{"formula": "Ce6Mg23Ge", "sg": "Fm-3m", "xc": "r²SCAN", "total magnetic moment [μB per formula unit]": 2.67}
{"formula": "Eu2Ca4Sn5Pb3", "sg": "C2", "xc": "HSE06", "remark": "another spin order may be lower", "net magnetic moment [μB per formula unit]": 14.11}
{"formula": "MnSn", "sg": "C2/m", "xc": "PBEsol", "remark": "another spin order may be lower", "net moment [μB/formula unit]": 2.32}
{"formula": "Lu3Br8", "sg": "P-3m1", "xc": "r²SCAN+rVV10", "net moment [μB per formula unit]": 1.0}
{"formula": "VPtPd6", "sg": "P4/mmm", "xc": "r²SCAN", "total spin moment [μB/formula unit]": 0.00}
{"formula": "Bi3SbS6", "sg": "Pm", "xc": "r²SCAN", "total spin moment [μB per formula unit]": 0.00}
{"formula": "Zn2InPS2", "sg": "Cmc21", "xc": "r²SCAN+rVV10", "net moment [μB per formula unit]": 0.00}
{"formula": "Hf3NiCu2", "sg": "Cmmm", "xc": "r²SCAN", "net moment [μB/formula unit]": 0.7}
{"formula": "Mn2Fe2Co2GaAl", "sg": "P-4m2", "xc": "r²SCAN", "magnetic moment [μB per formula unit]": 5.90}
{"formula": "Li3BN2", "sg": "P42/mnm", "xc": "r²SCAN", "magnetic moment [μB per formula unit]": 0.00}
{"formula": "Co2Cu3Pt3", "sg": "Pm", "xc": "r²SCAN", "remark": "another spin order may be lower", "magnetic moment [μB/formula unit]": 4.63}
{"formula": "CoSn", "sg": "Pm-3m", "xc": "r²SCAN+SOC", "remark": "another spin order may be lower", "magnetic moment per formula unit [μB]": 0.99}